DFT results

| crystal | theory | unit cell volume (56 atoms) [Å³] |
|---|---|---|
| spinel Cd2SiO4 | r²SCAN | 656.9 |